DFT results

At the r²SCAN+rVV10 level, C4HBr2NO2 (space group P2_1/c, No. 14) shows a hole eff. mass (c direction) of 1.4 m0, a hole effective mass along b of 3.6 m0 and a mh* normal to the bc plane of 11 m0. At the HSE06 level, Er-site Mg in K3ErSi3O8(OH)2 (space group Pnma, No. 62) (remark: further charges may be stable; 4f levels left out) shows a (-/0) level relative to the valence band maximum of 1.27 eV and a (-/0) level's depth below the conduction band minimum of 5.26 eV. According to r²SCAN+rVV10, InGa3 (space group Cmcm) has a spin polarization P of the electric current (P < 0 for minority spin) of 0.00 %, a r.m.s. velocity on the Fermi surface of 10.95 10⁵ m/s, a minimum plasma frequency over all directions of 6.72 eV, a ρλ of 11.5 10⁻¹⁶ Ω m², a ρ0λ along the optimal transport axis of 10.7 10⁻¹⁶ Ω m² and a resistivity scaling figure of merit ρ0 × λ (worst axis) of 12.6 10⁻¹⁶ Ω m². At the HSE06+D3(BJ) level, TiNBr (space group R-3m) (-0.75% biaxial strain in the (0001) plane) shows a calculated bandgap of 1.39 eV. At the r²SCAN+rVV10 level, SmDyS2I2 (space group Pmm2) shows an electron effective mass parallel to the layers of 0.78 m0, a density of states effective mass for electrons of 1.2 m0, a NC (300 K) of 3.4e+19 cm⁻³, an energy difference between the first and second conduction bands of 0.10 eV, a hole mass of 1.1 m0 and an in-plane hole mass of 1.3 m0. At the r²SCAN level, Pt6BBi2 (space group C2/m) shows a 5d orbital population per Pt atom (occupied states) of 9.0, a DOS-weighted average of E − EF over occupied Pt 5d states of -3.51 eV, a 2p orbital population per B atom (occupied states) of 2.4, a DOS-weighted average of E − EF over occupied B 2p states of -5.39 eV, a 6s orbital population per Bi atom (occupied states) of 1.9 and a DOS-weighted average of E − EF over occupied Bi 6s states of -11.13 eV. According to r²SCAN+rVV10, melt-quenched amorphous Hf23.2Si7.4Al4.6O58.3N6.5 (remark: a learned potential made the glass) has a harmonic specific heat at 500 K of 0.390 J g⁻¹ K⁻¹ and a harmonic specific heat at 600 K of 0.407 J g⁻¹ K⁻¹. According to RPBE, a (001)-oriented Mg5Rh4Hg2 surface (space group I4/mmm, No. 139) (remark: relaxed again to a c axis 10% longer than its try's) has an adsorption energy of OH calculated with the RPBE functional of 1.07 eV. According to r²SCAN, CoNi3Pd2 (space group P3m1) (on the lattice of CoNi3Cu2) has an average nearest-neighbor distance of 2.402 Å and a mean Pd-site bond distance (CN = 12) of 2.560 Å. At the r²SCAN level, Zr3CuZn2 (space group P4/mmm, No. 123) (on the lattice of Ti3CuZn2) shows an average nearest-neighbor distance of 2.742 Å and a mean Zr-site bond distance (CN = 12) of 2.767 Å. According to r²SCAN, SrAl2C2 (space group P-3m1) has a me* in the ab plane of 0.29 m0 and an electron mass parallel to the c-axis of 0.99 m0. At the r²SCAN level, Ni3Pt (space group Pmmn) shows an electronic density of states at the Fermi level N(EF) of 1.18 per eV per atom. At the r²SCAN level, monazite-type calcium selenate shows a magnetic moment per atom of 0.00 Bohr magnetons per atom. At the r²SCAN+rVV10 level, La6As2SeS3 (space group C2/m) shows a ρλ along the worst axis of 22.6 ×10⁻¹⁶ Ω m². At the LDA level, SrCaRh2Zn (space group Imm2, No. 44) (remark: doubtful: it includes the strain energy of another functional's geometry) shows a heat of formation of -0.37 eV per atom. According to r²SCAN, Ti2Te (space group Cmcm, No. 63) has a V/N of 18.2 A^3/atom.